Simulation summary

Sr4FeV2O10 (I4/mmm)
functional: PBE+U
conventional cell volume (34 atoms): 434.5 Å³

LaTh3CN3 (Pm-3m)
functional: DFT-r2SCAN
conventional cell volume (Z = 1): 145.0 Å³

NaCdSb (Pbca)
functional: DFT-r2SCAN
conventional cell volume: 640.3 Å³
number of formula units Z: 8

CuInGa3 (P21/m)
functional: DFT-PBEsol
conventional cell volume: 175.7 Å³
number of formula units Z: 2

Sr4La2Bi2Mg3NiTa4O24 (P-1)
functional: DFT-r2SCAN
conventional cell volume: 509.2 Å³
number of atoms in the cell: 40

BaMg3O4 (Pm-3m)
functional: DFT-PBEsol
conventional cell volume (8 atoms): 107.4 Å³
volume per atom: 13.43 Å³

SrSn2O3 (P4/nmm)
functional: DFT (LDA)
conventional cell volume: 239.9 Å³
number of atoms in the cell: 12

CaRu2P2 (I4/mmm)
functional: DFT-r2SCAN
conventional cell volume: 161.5 Å³
number of atoms in the cell: 10
volume per atom: 16.15 Å³

LiMnPO4 (I-4)
functional: SevenNet-l3i5 (machine-learned potential)
conventional cell volume: 183.7 Å³
number of formula units Z: 2
volume per atom: 13.12 Å³

Cr2HfSi2 (Pbcm)
functional: DFT-PBE
conventional cell volume: 279.0 Å³
number of atoms in the cell: 20

In2Al3P2Sb3 (R3m)
functional: DFT-r2SCAN
conventional cell volume (hexagonal axes, 30 atoms): 835.0 Å³

Ba2TlSbO6 (R-3)
functional: PET-OMAD-S (machine-learned potential)
conventional cell volume (hexagonal axes, 30 atoms): 447.3 Å³
volume per atom: 14.91 Å³

In2Te3 (P-3m1)
functional: r²SCAN+rVV10
conventional cell volume: 157.3 Å³
number of formula units Z: 1

Sr4Mn2V2O9 (Fmmm)
functional: PBE+U
conventional cell volume (Z = 4): 1002 Å³

Bi2O2Se (I4/mmm)
functional: BLYP
conventional cell volume: 203.1 Å³
number of atoms in the cell: 10

Fe2ScIn3S8 (R-3m)
functional: SevenNet-l3i5 (machine-learned potential)
conventional cell volume (hexagonal axes, 42 atoms): 899.9 Å³
volume per atom: 21.43 Å³